Simulation summary

compound, symmetry, functional, remark, result
FeSi-type RuSi, P213, DFT (PBEsol), -, unit cell volume 103.0 Å³; number of atoms in the cell 8
GaAsO4, I4_1/amd, DFT (PBEsol), -, conventional cell volume (Z = 4) 250.6 Å³
Mn5CrO6, P4_2/mmc, r²SCAN+U, -, volume of the conventional unit cell (Z = 2) 310.6 Å³
CuAgCrO4, I-4, hybrid DFT (HSE06), -, unit cell volume (Z = 2) 217.1 Å³
Ti4AgAl5, P4/mmm, DFT (PBEsol), -, conventional cell volume 158.1 Å³; number of formula units Z 1
W3Mo4, Fmm2, DFT (r2SCAN), -, conventional cell volume 442.9 Å³; number of atoms in the cell 28
Mn2Fe3NiB3, Fmmm, DFT (r2SCAN), -, cell volume 661.0 Å³; number of formula units Z 8
L11 NiCu, R-3m, EAM (force field), -, unit cell volume (hexagonal axes) 68.44 Å³; number of atoms in the cell 6; volume per atom 11.41 Å³
CaPb3, Pm-3m, mBEEF, -, conventional cell volume (Z = 1) 118.2 Å³
CrAu8Al2, C2/m, DFT (r2SCAN), -, cell volume V (Z = 2) 369.6 Å³
In4AlP5, R3m, GFN1-xTB (tight binding), -, volume of the conventional unit cell (hexagonal axes) 762.6 Å³; number of formula units Z 3
Mg4NiO5, Fdd2, DFT (r2SCAN), -, volume of the unit cell (320 atoms) 3021 Å³
GeSi6C, P-42m, DFT (PBEsol), -, unit cell volume (Z = 1) 139.1 Å³
ClF5, Cmc2_1, PET-OMAD-S+D3(BJ) (machine-learned potential), doubtful: it relaxed to a cell whose proportions differ from the given one's by over 8%, unit-cell volume (24 atoms) 363.5 Å³; volume per atom 15.14 Å³
KMgAuSe2, P2/c, DFT (PBEsol), -, volume of the conventional unit cell (Z = 2) 267.9 Å³; volume per atom 26.79 Å³
Ba2Th3Sn3C, P6_3/mcm, DFT (r2SCAN), -, unit cell volume (Z = 2) 561.2 Å³